Computed values

We ran r2SCAN meta-GGA on tetragonal Fe1 Hf1 Ni1 Si2 (I-4m2, #119) and found that its volume of the unit cell (Z = 2) is 132.3 Å³. We ran MACE-MPA-0 (machine-learned potential) on tetragonal Cu2 S4 Ti1 Zn1 (I-42m, #121) and found that its unit cell volume is 312.1 Å³ and its number of formula units Z is 2. We ran PBE+U on orthorhombic Ba4 Hf1 O12 V3 (Cmmm, #65) and found that its unit-cell volume is 535.2 Å³ and its number of atoms in the cell is 40. When TiCr4C5 (R-3m) is calculated with DFT (PBEsol), the cell volume V (hexagonal axes) is 257.5 Å³ and the number of formula units Z is 3.